DFT results

Ga₄GeSb₂Te (I4̄2m, tetragonal) | r2SCAN+rVV10 | unit-cell volume (Z = 2): 437.9 Å³
Ni₂RuInC (P4/mmm, tetragonal) | DFT-HSE06 | unit-cell volume: 59.88 Å³ | number of atoms in the cell: 5
Ag3CuAl2 (P3m1) | DFT-PBEsol | unit-cell volume (Z = 1): 93.57 Å³
CdPb₂I₆ (P3̄1m, trigonal) | r2SCAN+D3(BJ) | unit-cell volume: 369.7 Å³ | number of formula units Z: 1 | volume per atom: 41.08 Å³
Ru₂Ta₃CN₄ (P3m1, trigonal) | PET-OMat-S (machine-learned potential) | unit-cell volume (10 atoms): 108.9 Å³
SnZnSb₂ (I4̄2d, tetragonal) | DFT-r2SCAN | unit-cell volume: 505.1 Å³ | number of formula units Z: 4
Ta6MoW4Ru (Imm2) | HISS | unit-cell volume: 394.8 Å³ | number of atoms in the cell: 24
BaSrAl4Se4Te4 (C222) | PET-MAD-S 1.6 (machine-learned potential) | unit-cell volume: 889.5 Å³ | number of formula units Z: 2
Te5S3 (Pm-3m) | optB88-vdW | unit-cell volume (Z = 1): 220.5 Å³ | volume per atom: 27.56 Å³
MoMn₃N₄ (P3m1, trigonal) | DFT-r2SCAN | unit-cell volume: 76.88 Å³ | number of formula units Z: 1
Co₂Fe₂Mn (Fmmm, orthorhombic) | MEAM (force field) | unit-cell volume: 231.2 Å³ | number of atoms in the cell: 20 | volume per atom: 11.56 Å³
rock-salt BaSe (Fm-3m) | SevenNet-0+D3(BJ) (machine-learned potential) | unit-cell volume (Z = 4): 285.2 Å³
Ni2ZnPb4 (C2/m) | r2SCAN+rVV10 | unit-cell volume: 300.8 Å³ | number of atoms in the cell: 14
TlCsOF₂ (Cmcm, orthorhombic) | DFT-HSE06 | unit-cell volume: 465.4 Å³ | number of atoms in the cell: 20
Zr2RuZn (P4/mmm) | DFT-r2SCAN | unit-cell volume: 71.45 Å³ | number of atoms in the cell: 4
alpha-quartz SiO₂ | SevenNet-0 (machine-learned potential) | unit-cell volume (9 atoms): 120.3 Å³
KHS (P1, triclinic) | DFT-r2SCAN | unit-cell volume (Z = 2): 128.9 Å³ | volume per atom: 21.48 Å³
VOClBr (Imm2, orthorhombic) | PBE+D3(BJ) | unit-cell volume (8 atoms): 156.1 Å³
TeSe3O9 (Cc) | DFT-r2SCAN | unit-cell volume: 772.7 Å³ | number of formula units Z: 4
TiGe₂O₆ (P4₂/mnm, tetragonal) | DFT-HSE06 | unit-cell volume (18 atoms): 173.3 Å³
BiHgBaRb (F4̄3m, cubic) | DFT-PBEsol | unit-cell volume: 592.2 Å³ | number of atoms in the cell: 16
Ba2TiSnO6 (Fm-3m) | MS1 | unit-cell volume: 542.8 Å³ | number of atoms in the cell: 40 | volume per atom: 13.57 Å³
tetragonal Mn₂Sb (P4/nmm, tetragonal) | optB86b-vdW | unit-cell volume: 96.12 Å³ | number of atoms in the cell: 6
CdNi₂AgSc₄ (R3̄m, rhombohedral) | PET-OMat-S (machine-learned potential) | unit-cell volume (hexagonal axes): 444.5 Å³ | number of atoms in the cell: 24 | volume per atom: 18.52 Å³
Y3Sc3RhPbSi (P-6) | DFT-PBEsol | unit-cell volume (9 atoms): 208.2 Å³ | volume per atom: 23.13 Å³
PbMn₃ (P6₃/mmc, hexagonal) | MACE-MPA-0 (machine-learned potential) | unit-cell volume (Z = 2): 120.9 Å³ | volume per atom: 15.12 Å³
BiTi₂ (I4/mmm, tetragonal) | DFT-r2SCAN | unit-cell volume (Z = 4): 258.6 Å³ | volume per atom: 21.55 Å³
Zr3As (Pnma) | DFT-r2SCAN | unit-cell volume (Z = 4): 335.0 Å³
In₂PdCs₃As₃ (P6̄2m, hexagonal) | r2SCAN+rVV10 | unit-cell volume: 301.9 Å³ | number of atoms in the cell: 9
rock-salt CsF (Fm-3m) | r2SCANh | unit-cell volume (8 atoms): 216.2 Å³
Mg2SbH (P4/nmm) | DFT-r2SCAN | unit-cell volume: 142.0 Å³ | number of atoms in the cell: 8
Ag₄NbTiSc₂ (Pmm2, orthorhombic) | DFT-PBEsol | unit-cell volume (8 atoms): 141.9 Å³ | volume per atom: 17.74 Å³